Q: What does r2SCAN+rVV10 give for Co₂TaS₃ [P2₁/m, monoclinic]?
A: The electrons per atom (filled shells, Co 3d) is 7.7, the band centre from the Fermi level (filled shells, Co 3d) is -2.64 eV, the electrons per atom (filled shells, Ta 5d) is 3.9, the electrons per atom (filled shells, S 3p) is 4.5 and the band centre from the Fermi level (filled shells, S 3p) is -4.77 eV.

Task: estimate the r2SCAN result for TiRh₅Ga₄ [P4/mmm, tetragonal].
Answer: electrons per atom (filled shells, Ga 4p) 2.1 and band centre from the Fermi level (filled shells, Ga 4p) -4.77 eV